DFT-PBEsol predicts that O<sub>S</sub> (6-fold site) in V<sub>3</sub>S<sub>4</sub> in P6<sub>3</sub>/m, no. 176 (substitution level 1/16) has an electronic DOS in a window of about ±0.4 eV centered on the Fermi energy of 0.591 states/eV per atom.
r²SCAN+rVV10 shifted to the HSE06 gap gives C<sub>13</sub>H<sub>9</sub>IN<sub>2</sub>O<sub>2</sub> in P-1, no. 2 a 589 nm refractive index along an indicatrix axis inclined at 63° to b of 1.74, a 589 nm refractive index along an indicatrix axis inclined at 31° to b of 2.03 and a 589 nm refractive index for polarization 22° off the c-axis of 2.29.
DFT-r2SCAN gives Mo<sub>2</sub>Ti in I4/mmm, no. 139 a bulk modulus B of 203 GPa.
r²SCAN+rVV10 shifted to the HSE06 gap gives CsRb2Ge2Br7 in C2/m a static index of refraction (electronic only) of 2.23, a clamped-ion dielectric permittivity ε(∞) of 4.97, a 589 nm refractive index of 2.44, a double refraction at long wavelengths of 0.204, an optical anisotropy Δn (589 nm) of 0.272 and an optical absorption edge at 1 μm⁻¹ (direct transitions only) of 1.61 eV.
DFT-r2SCAN gives Fe<sub>4</sub>VTi<sub>5</sub> in P4/mmm, no. 123 a G-modulus of 98.5 GPa, a Young's modulus of 249 GPa, a Poisson's ratio of 0.27, a crystal density of 6.42 g/cm^3, an inverse volume compressibility of 177 GPa and an elastic anisotropy (universal index) of 0.23.
DFT-r2SCAN gives ZnCaF<sub>4</sub> in I4<sub>1</sub>/a, no. 88 a calcium electric field gradient (V<sub>zz</sub>) of -0.52 ×10²¹ V/m², a calcium electric field gradient (EFG) asymmetry parameter of 0.00, a magnitude of C<sub>Q</sub>(Ca) of 0.517 MHz, a highest-frequency Ca NQR line of 0.111 MHz, a zinc electric field gradient (V<sub>zz</sub>) of 3.07 ×10²¹ V/m² and a zinc electric field gradient (EFG) asymmetry parameter of 0.00.
DFT-r2SCAN gives the (101) surface of Ca2Pd2Sb in C2/c (ending in Pd over Ca) an E<sub>surf</sub> of 0.80 J/m².
MVS gives CsKCa2As2 in P4mm a photon energy at which the absorption coefficient reaches 10 μm⁻¹ of 2.908 eV, a power reflection coefficient at 589 nm of 19.14 %, a 589 nm refractive index of 2.555, an extinction coefficient at 589 nm of 0.000, a 193 nm refractive index of 0.932 and an extinction coefficient at 193 nm of 1.331.
DFT-r2SCAN predicts that AlZnPt<sub>2</sub>Ni<sub>2</sub>Ti<sub>2</sub> in P-4m2, no. 115 has an imaginary part of the interband dielectric function at 0.5 eV of 55, an imaginary part of the interband dielectric function at 0.75 eV of 52, an imaginary part of the interband dielectric function at 1 eV of 20, an imaginary part of the interband dielectric function at 1.25 eV of 13, an imaginary part of the interband dielectric function at 1.5 eV of 18 and an imaginary part of the interband dielectric function at 2 eV of 19.
DFT-r2SCAN predicts that ScPaCa<sub>2</sub>P<sub>4</sub> in P2/m, no. 10 has a VB1–VB2 splitting of 0.00 eV.
r²SCAN+rVV10 predicts that PH<sub>2</sub>F<sub>3</sub> in Cmc2<sub>1</sub>, no. 36 has a phosphorus electric field gradient (V<sub>zz</sub>) of -13.6 ×10²¹ V/m², a phosphorus electric field gradient (EFG) asymmetry parameter of 0.14, a hydrogen electric field gradient (V<sub>zz</sub>) of 1.77 ×10²¹ V/m², a hydrogen electric field gradient (EFG) asymmetry parameter of 0.03, a magnitude of C<sub>Q</sub>(H) of 0.122 MHz and a highest-frequency H NQR line of 0.092 MHz.
RPBE predicts that the (1 1 0) facet of alpha-Cu<sub>2</sub>As<sub>2</sub>O<sub>7</sub> (remark: relaxed again to an a axis 8% longer than its try's) has a DFT-RPBE adsorption energy E<sub>ads</sub> of O of 3.52 eV, a DFT-RPBE adsorption energy E<sub>ads</sub> of Cl of 0.89 eV and a ΔE_O* − ΔE_Cl* (RPBE) of 2.63 eV.